Calculated properties

Formula; Symmetry; Method; Volume of the unit cell (hexagonal axes, 12 atoms) [Å³]
Al2SSe; R3m, rhombohedral; PBE+D3(BJ); 275.3